DFT results

tetragonal Ta3WV4Ge4 (tantalum tungsten vanadium germanide) (I4mm, No. 107); MACE-MPA-0 (machine-learned potential) (remark: doubtful: the cell is unstable against strain in DFT); GH 77.30 GPa; Hill-averaged Young's modulus 206.5 GPa; VRH Poisson's ratio 0.336; polycrystalline P-wave velocity 5.253 km/s; polycrystalline shear wave velocity 2.612 km/s; θD^el 354.6 K
cubic ScTaMoIr intermetallic (F-43m, No. 216), on the lattice of TiTaMoIr; PET-OMat-S (machine-learned potential); GH 97.49 GPa; Hill-averaged Young's modulus 257.6 GPa; elastic modulus C11 395.8 GPa; elastic modulus C12 162.1 GPa; elastic modulus C44 86.37 GPa; VRH Poisson's ratio 0.321